Simulation summary

crystal  symmetry  method  result
Al7P2As3Sb2  R3m, rhombohedral  r²SCAN  conduction-band effective mass 0.35 m0
Ca5MgGa4  P4/mmm, tetragonal  r²SCAN  bare intraband plasma frequency ħω_p 5.38 eV; smallest principal value of unscreened ħω_p 4.66 eV; lowest bulk plasmon energy 11.18 eV; −ε1/ε2 at 633 nm 1.0; solar absorptance αs (opaque) 30 %; visible light transmittance of a 10 nm film 38 %
(NO2)IrF6  Cmmm, orthorhombic  r²SCAN+rVV10  electron effective mass mn* (density of states) 34 m0; CB effective density of states at 300 K 5e+21 per cm³; energy distance to the next-lowest conduction band with the same spin orientation 0.00 eV; mdh* 28 m0; effective density of states in the valence band at 300 K 3.6e+21 per cm³; splitting between the top valence band and the next same-spin band 0.45 eV
ScHfRhCu  F-43m, cubic  r²SCAN  DOS(EF) (with SOC) 0.66 per eV per atom; E_coh (SOC) 5.37 eV per atom
Li2ThBr6  P-31m  r²SCAN+D3(BJ)  enthalpy of formation -2.1 eV per atom
La2PtSi2Ge  Pmm2, orthorhombic  PET-OMat-S (machine-learned potential)  highest zone-center phonon frequency of the computed cell 376.0 cm-1; mixing enthalpy with respect to Pmm2 La2PtGe3 and Pmm2 La2PtSi3 -6.827 meV per atom
KV(SO4)2  C2/m  r²SCAN+U  enthalpy of formation -2.0 eV per atom
Ni5V2O8(OH)4  C2/m, monoclinic  r²SCAN+U  electron effective mass mn* (density of states) 6.5 m0; CB effective density of states at 300 K 4.2e+20 per cm³; energy distance to the next-lowest conduction band with the same spin orientation 0.01 eV; energy separation to the opposite-spin conduction band minimum 0.09 eV; hole effective mass mh* 4.5 m0; mdh* 4.5 m0
V3Cr2Ga  P4/mmm, tetragonal  r²SCAN  d(log moment)/d(log volume) 3.93; bulk modulus under hydrostatic loading 122 GPa
InCrO3  R-3, rhombohedral  r²SCAN + SOC  total spin magnetisation (μ₀M_spin) 0.62 T
Sr3Zn3BiAs2H3  R3, rhombohedral  r²SCAN  harmonic mean of the directional hole effective masses 0.807 m0; highest zone-center phonon frequency of the computed cell 1263 cm-1; mixing enthalpy with respect to P3m1 SrZnBiH and P3m1 SrZnAsH 10.07 meV per atom
Sr2SnSeS3  Ama2  r²SCAN+rVV10  calculated minimum direct band gap 2.81 eV; calculated band gap with SOC 2.61 eV